DFT results

Calculations on K2UBrCl6 in P1 with HSE06 hybrid DFT yield a calculated band gap of 1.83 eV. With r2SCAN meta-GGA, we obtain for ZrWMn in Imma, no. 74 a calculated band gap of 0.00 eV. With r2SCAN meta-GGA, we obtain for La2Ag in I4/mmm, no. 139 a calculated band gap of 0.00 eV. Calculations on Al4Rh2O9 in C2/m, no. 12 with HSE06 hybrid DFT yield a calculated band gap of 3.62 eV. With r2SCAN meta-GGA, we obtain for V6RuGa in Pm-3 a calculated band gap of 0.00 eV. With r2SCAN+rVV10, we obtain for CsHF in I4/mmm, no. 139 a calculated band gap of 6.07 eV. Calculations on Ni2GaSnAl in P21/m, no. 11 with HSE06 hybrid DFT yield a calculated band gap of 0.00 eV. Calculations on MgHgCdS3 in P3m1 with PBE0 yield a calculated band gap of 2.32 eV.